Computed values

Pa6P2Te3S (C2/m) was studied in r2SCAN+rVV10, where its principal component of the electric field gradient at the phosphorus site equals 0.65 ×10²¹ V/m², its asymmetry parameter η of the P EFG tensor equals 0.04, its principal component of the electric field gradient at the sulfur site equals 0.23 ×10²¹ V/m², its asymmetry parameter η of the S EFG tensor equals 0.17, its magnitude of the S quadrupole coupling constant equals 0.394 MHz and its frequency of the uppermost S NQR line equals 0.198 MHz. Within DFT-r2SCAN, Ga2Zn4Mg (P-1) is found to have a principal component of the electric field gradient at the magnesium site of -1.49 ×10²¹ V/m², an asymmetry parameter η of the Mg EFG tensor of 0.33, a magnitude of the Mg quadrupole coupling constant of 7.19 MHz, a frequency of the uppermost Mg NQR line of 2.11 MHz, a principal component of the electric field gradient at the gallium site of -7.13 ×10²¹ V/m² and an asymmetry parameter η of the Ga EFG tensor of 0.32. CaAl4Si2O11 (Cc) was studied in DFT-r2SCAN, where its principal component of the electric field gradient at the calcium site equals -1.45 ×10²¹ V/m², its asymmetry parameter η of the Ca EFG tensor equals 0.12, its magnitude of the Ca quadrupole coupling constant equals 1.43 MHz and its frequency of the uppermost Ca NQR line equals 0.306 MHz. Within r2SCAN+rVV10, SrBaOTe (P4/nmm) is found to have a principal component of the electric field gradient at the tellurium site of 0.78 ×10²¹ V/m² and an asymmetry parameter η of the Te EFG tensor of 0.00. Within r2SCAN+rVV10, Ga3RbBr8 (C2/m) is found to have a principal component of the electric field gradient at the rubidium site of -3.86 ×10²¹ V/m², an asymmetry parameter η of the Rb EFG tensor of 0.81, a magnitude of the Rb quadrupole coupling constant of 12.5 MHz and a frequency of the uppermost Rb NQR line of 6.89 MHz. Within DFT-r2SCAN, ZnTi6Sb (P-6m2) is found to have a principal component of the electric field gradient at the zinc site of 0.45 ×10²¹ V/m², an asymmetry parameter η of the Zn EFG tensor of 0.08, a magnitude of the Zn quadrupole coupling constant of 1.32 MHz, a frequency of the uppermost Zn NQR line of 0.397 MHz, a principal component of the electric field gradient at the antimony site of -0.09 ×10²¹ V/m² and an asymmetry parameter η of the Sb EFG tensor of 0.42. Within r2SCAN+rVV10, Bi3ScBa (Pbcm) is found to have a principal component of the electric field gradient at the barium site of -2.96 ×10²¹ V/m², an asymmetry parameter η of the Ba EFG tensor of 0.09, a magnitude of the Ba quadrupole coupling constant of 16.9 MHz, a frequency of the uppermost Ba NQR line of 8.46 MHz, a principal component of the electric field gradient at the scandium site of -1.57 ×10²¹ V/m² and an asymmetry parameter η of the Sc EFG tensor of 0.98. Within DFT-r2SCAN, AlW2TiC2 (P6_3/mmc) is found to have a principal component of the electric field gradient at the titanium site of 1.41 ×10²¹ V/m², an asymmetry parameter η of the Ti EFG tensor of 0.00, a magnitude of the Ti quadrupole coupling constant of 8.42 MHz, a frequency of the uppermost Ti NQR line of 1.80 MHz, a principal component of the electric field gradient at the tungsten site of 7.18 ×10²¹ V/m² and an asymmetry parameter η of the W EFG tensor of 0.00.